First-principles data

V$_2$Ti$_6$MgLi$_3$N$_{12}$ (P$\bar{1}$) was studied in DFT (r2SCAN), where its unit-cell volume equals 219.4 Å³ and its number of formula units Z equals 1.

Within DFT (PBE), alpha-GaAsO$_4$ is found to have a unit cell volume of 263.5 Å³ and a number of atoms in the cell of 18.